Simulation summary

PBEsol predicts that NaGaTe2 (P-4m2) has a cell volume V of 134.8 Å³ and a number of atoms in the cell of 4.
PBEsol predicts that Zn5In2S8 (#119) has a cell volume V (Z = 2) of 633.7 Å³.
r2SCAN predicts that Ta4CN3 (#187) has a cell volume V (8 atoms) of 87.44 Å³.
SG4 gives Ru3WO8 (#71) a cell volume V of 254.3 Å³ and a number of atoms in the cell of 24.
r2SCAN predicts that SnGeSeTe (P4mm) has a cell volume V of 112.4 Å³ and a number of formula units Z of 1.
r2SCAN predicts that TbAu2Ga7 (#139) has a cell volume V of 380.4 Å³ and a number of formula units Z of 2.
PBEsol predicts that ZnTe (#136) has a cell volume V of 234.0 Å³, a number of formula units Z of 4 and a volume per atom of 29.25 Å³.
EAM (force field) gives Au2AgPd (P-6m2) a cell volume V of 65.42 Å³ and a number of atoms in the cell of 4.
PBE0 predicts that Be2Zn3S2Se3 (#160) has a cell volume V (hexagonal axes) of 583.2 Å³, a number of formula units Z of 3 and a volume per atom of 19.44 Å³.
HSE06 predicts that MgWN2 (P63/mmc) has a cell volume V of 76.64 Å³ and a number of atoms in the cell of 8.
LDA predicts that Fe3CoPtNi (#99) has a cell volume V (6 atoms) of 68.78 Å³ and a volume per atom of 11.46 Å³.
PBE predicts that NaCl-type BaS has a cell volume V of 272.6 Å³, a number of formula units Z of 4 and a volume per atom of 34.08 Å³.
PBE predicts that CrMn4Co10Ge5 (R-3m) has a cell volume V (hexagonal axes, 60 atoms) of 706.2 Å³.
HSE06 gives BePtS (#29) a cell volume V of 227.6 Å³ and a number of atoms in the cell of 12.
r2SCAN gives TaPd6Cu (#123) a cell volume V of 117.8 Å³, a number of atoms in the cell of 8 and a volume per atom of 14.72 Å³.
r2SCAN predicts that NaTlS (#62) has a cell volume V (Z = 4) of 297.8 Å³.
SevenNet-l3i5 (machine-learned potential) predicts that Hf3NbN4 (#221) has a cell volume V of 91.90 Å³ and a number of formula units Z of 1.
r2SCAN gives GdFeB4 (#55) a cell volume V (Z = 4) of 234.2 Å³ and a volume per atom of 9.760 Å³.
SevenNet-l3i5 (machine-learned potential) gives Cs5HBr3F (#8) a cell volume V (20 atoms) of 860.0 Å³.
SevenNet-0 (machine-learned potential) predicts that Gd3Pt2In3 (#189) has a cell volume V (8 atoms) of 194.4 Å³.
r2SCAN+SOC predicts that Ir3Au (#65) has a cell volume V (Z = 2) of 119.5 Å³ and a volume per atom of 14.94 Å³.
Stillinger-Weber (force field) predicts that Cd4Hg4TeS3Se4 (#160) has a cell volume V (hexagonal axes, 48 atoms) of 1320 Å³.
r2SCAN predicts that InPSTe3 (#1) has a cell volume V of 200.7 Å³ and a number of formula units Z of 1.
HSE06 predicts that chalcopyrite CdGeP2 has a cell volume V of 359.5 Å³, a number of atoms in the cell of 16 and a volume per atom of 22.47 Å³.
r2SCAN predicts that TaNbV3 (#8) has a cell volume V (Z = 2) of 152.7 Å³.
r2SCAN+rVV10 gives Pb2US4Br (#12) a cell volume V (Z = 2) of 420.6 Å³.
r2SCAN+rVV10 predicts that YAgIn2 (I4/mmm) has a cell volume V of 361.8 Å³ and a number of formula units Z of 4.
r2SCAN predicts that Zr3Te (#82) has a cell volume V (Z = 8) of 735.0 Å³ and a volume per atom of 22.97 Å³.
MACE-MPA-0 (machine-learned potential) gives Ru3PtGeSi3 (#99) a cell volume V (8 atoms) of 106.7 Å³.
PET-OMAD-S (machine-learned potential) gives Pb3Zr2Te7 (#139) a cell volume V of 779.7 Å³ and a number of formula units Z of 2.
rev-vdW-DF2 gives Pb3VPO8 (R3m) a cell volume V (hexagonal axes, Z = 3) of 550.8 Å³ and a volume per atom of 14.12 Å³.
PET-OMAD-S (machine-learned potential) gives ZrMoN2 (#187) a cell volume V (Z = 1) of 50.16 Å³.